Compound & Method & Remark & Result \\
\hline
cubic Pd₃Sn(100)/cubic Cu₃Au(100) stack & r2SCAN+rVV10 & - & work of separation W_sep 3.51 J m⁻²; shortest interatomic distance across the interface 2.48 angstrom; contact potential difference Φ(film) − Φ(substrate) 0.46 eV \\
face-centered cubic rhodium(100)/monoclinic neodymium diselenide (100) stack & r2SCAN+rVV10 & this method failed a lab check: work of separation & work of separation W_sep 2.30 J m⁻² \\
P-3m1 Ho2O2Se(0001) on P63mc GaN(0001)A & r2SCAN+rVV10 & - & work of separation W_sep 2.53 J m⁻²; shortest interatomic distance across the interface 1.93 angstrom; interfacial dipole energy 0.626 eV \\
3C-Ag(111)/rhombohedral antimony(0001) stack & r2SCAN+rVV10 & - & work of separation W_sep 1.02 J m⁻²; shortest interatomic distance across the interface 2.70 angstrom; contact potential difference Φ(film) − Φ(substrate) 0.251 eV \\
indium(101)/hafnium oxide (001) (tetragonal zirconia structure) & r2SCAN+rVV10 & this method failed a lab check: a work of adhesion's change between two substrates & work of separation W_sep 0.43 J m⁻²; adhesion energy Wad (capped at twice the metal's surface energy) 0.43 J m⁻²; contact angle θ 100 deg \\
P-3m1 SrMg2Bi2(0001) on R-3m Bi2Te2S(0001) & r2SCAN+rVV10 & - & work of separation W_sep 0.38 J m⁻²; shortest interatomic distance across the interface 3.08 angstrom \\
cubic BaMoO₃(100)/cubic BaNbO₃(100) stack & r2SCAN+rVV10 & - & work of separation W_sep 3.32 J m⁻²; shortest interatomic distance across the interface 2.06 angstrom; contact potential difference Φ(film) − Φ(substrate) 0.831 eV \\
P4/nmm ThOTe(001) on P63/mmc WSe2(0001) & r2SCAN+rVV10 & - & work of separation W_sep 0.288 J m⁻²; shortest interatomic distance across the interface 3.82 angstrom; interfacial dipole energy 0.0275 eV \\
L12 NbRh₃(110)/B3 beryllium telluride (110) stack & r2SCAN+rVV10 & this method failed a lab check: work of separation & work of separation W_sep 2.74 J m⁻² \\
tetragonal Ag₂BaGeS₄(001)/tetragonal strontium peroxide (001) stack & r2SCAN+rVV10 & - & work of separation W_sep 0.437 J m⁻²; shortest interatomic distance across the interface 2.58 angstrom; interfacial dipole energy 0.735 eV \\
P63/mmc Ta3AlC2(0001) on Fm-3m PbS(111) & r2SCAN+rVV10 & this method failed a lab check: work of separation & work of separation W_sep 2.06 J m⁻² \\
body-centered cubic niobium(110)/rhombohedral rhodium trifluoride (101̄1) stack & r2SCAN+rVV10 & this method failed a lab check: work of separation & work of separation W_sep 4.75 J m⁻² \\
P63/mmc CuScO2(11-20) on I-42d AgAlS2(101) & r2SCAN+rVV10 & - & work of separation W_sep 1.41 J m⁻²; shortest interatomic distance across the interface 1.79 angstrom; interfacial dipole energy -2.11 eV \\
P42/mnm CrO2(100) on Im-3m W(100) & r2SCAN+rVV10 & - & work of separation W_sep 4.17 J m⁻²; shortest interatomic distance across the interface 1.86 angstrom; contact potential difference Φ(film) − Φ(substrate) 1.93 eV \\
orthorhombic germanium selenide (100)/trigonal neodymium oxysulfide (0001) stack & r2SCAN+rVV10 & - & work of separation W_sep 0.50 J m⁻²; shortest interatomic distance across the interface 1.98 angstrom; interfacial dipole energy 0.88 eV \\
P-3m1 La2O3(01-11) on P-3m1 Pr2O3(01-11) & r2SCAN+rVV10 & - & work of separation W_sep 2.00 J m⁻²; shortest interatomic distance across the interface 2.35 angstrom; interfacial dipole energy -0.163 eV \\